## Ac4Rh3 [I-43d]
r2SCAN results
net magnetic moment: 0.00 μB per formula unit

## Ta4Mn5CoAl2 [P-4m2]
r2SCAN results
remark: the magnetic order is undecided
net moment: 3.43 μB/formula unit

## LuRu2Sb [Fm-3m]
r2SCAN results
total spin moment: 0.00 μB per formula unit

## BiCuHgSe3 [Pc]
r²SCAN+rVV10 results
magnetic moment: 0.00 μB/formula unit

## MnGe4Se5 [I4]
LDA results
remark: other calculations of this phase find no net moment
total magnetic moment: 5.0 μB/formula unit

## La2Ag3Zn [Cm]
r2SCAN results
net magnetic moment: 0.00 μB per formula unit

## HoScS3 [R32]
r²SCAN+rVV10 results
remark: 4f moments left out
total spin moment: 0.00 μB per formula unit

## MgNi3B [Pm-3m]
r²SCAN+rVV10 results
remark: the magnetic order is undecided
total magnetic moment: 0.55 μB per formula unit

## LaPdGa2 [Cmcm]
r2SCAN results
total spin moment: 0.00 μB per formula unit

## Sc4MoSi3 [I4/mcm]
r2SCAN results
magnetic moment: 0.00 μB per formula unit

## Zr2WTiO8 [Pm]
r²SCAN+rVV10 results
remark: another spin order may be lower
total moment μ_tot: 2.00 μB per formula unit

## Ra2CaCl6 [Immm]
r²SCAN+rVV10 results
net magnetic moment: 0.00 μB/formula unit

## Sr4ZnRe2O12 [R-3m]
r2SCAN results
magnetic moment: 0.00 μB/formula unit

## Pt2NiIn [P4/mmm]
r²SCAN+SOC results
magnetic moment: 0.80 μB/formula unit

## CaRhIr [P4122]
r2SCAN results
net magnetic moment: 0.53 μB per formula unit

## Ni10In2Pb3Sn4Ge10 [Amm2]
PBEsol results
total spin moment per formula unit: 0.00 μB

## Ti4SeS [P4mm]
r²SCAN+rVV10 results
total magnetic moment: 0.00 μB/formula unit

## Zr5Au4Co [P4/mmm]
PBEsol results
remark: doubtful; another spin order may be lower
magnetic moment: 0.77 μB per formula unit

## GaTeBr [P3m1]
r²SCAN+rVV10 results
total moment μ_tot: 0.00 μB per formula unit

## Ba4IrO7 [Pc]
r2SCAN results
net moment per formula unit: 0.00 μB

## CuBe4Al [R-3m]
r2SCAN results
magnetic moment: 0.00 μB/formula unit

## CaAuGe [P-6m2]
r2SCAN results
magnetic moment: 0.00 μB per formula unit

## Cs2FeO4 [C2/m]
r²SCAN+U results
magnetic moment per formula unit: 0.00 μB

## Y2TiN3 [I4/mmm]
r2SCAN results
total spin moment: 0.00 μB/formula unit